{"compound": "trigonal Al₂Cu₃Pd₄", "space_group": "P3̄m1", "system": "(112̄0) surface, d_slab = 8.4 Å", "method": "PBEsol", "remark": "doubtful", "N(E) within ~0.2 eV of E_F [states/eV per atom]": 0.365}
{"compound": "ZrNBr", "space_group": "Pmmn", "system": "at 600 K", "method": "r2SCAN+rVV10", "lattice thermal conductivity along the a axis within a single 100 nm grain [W/mK]": 4.9, "lattice thermal conductivity along the b axis within a single 100 nm grain [W/mK]": 4.1, "κ_L along c in a single 100 nm grain [W/mK]": 0.34}
{"compound": "monoclinic CrAlTe₄", "space_group": "P2/m", "method": "r2SCAN+rVV10", "repeat distance per layer in the bulk [Å]": 6.21, "d_min (interlayer, atom to atom) [Å]": 3.70}
{"compound": "tetragonal triiron boride", "space_group": "I4̄", "measured": "saturation magnetisation = 1.61 T (tetragonal, 298 K)", "method": "r2SCAN with spin–orbit coupling", "spin magnetization [T]": 2.15}
{"compound": "cubic Sn₂IrRu₃Fe₂", "space_group": "Pn3̄m", "method": "r2SCAN", "calculated band gap [eV]": 0.00}
{"compound": "amorphous InGaZnO4", "system": "Zn vacancy, mean over sites", "method": "HSE06", "remark": "this method failed its lab check; a learned potential made the glass", "E(0/1-) - E_VBM [eV]": 1.86, "E_CBM - E(0/1-) [eV]": 0.83, "E(1-/2-) - E_VBM [eV]": 1.29, "E_CBM - E(1-/2-) [eV]": 1.40, "E(0/2-) - E_VBM [eV]": 1.58, "E_CBM - E(0/2-) [eV]": 1.11}
{"compound": "triclinic magnesium pyrosulfate (MgS₂O₇)", "space_group": "P1̄", "system": "V_O defect, Wyckoff site 2i, x = 0.22, y = 0.52, z = 0.86", "method": "DD-RSH-CAM", "remark": "From another starting structure this defect rearranged the whole cell, so a lower form exists, its energies are upper limits, and its levels may be wrong", "E(2+/1+) - E_VBM [eV]": 2.61, "E_CBM - E(2+/1+) [eV]": 8.83, "E(1+/0) - E_VBM [eV]": 3.90, "E_CBM - E(1+/0) [eV]": 7.54, "E(0/1-) - E_VBM [eV]": 7.76, "E_CBM - E(0/1-) [eV]": 3.68}
{"compound": "La2YCoIn", "space_group": "P4/mmm", "method": "r2SCAN", "shortest La–Co bond length [Å]": 2.55, "shortest Y–Co bond length [Å]": 2.76, "shortest Y–In bond length [Å]": 3.61}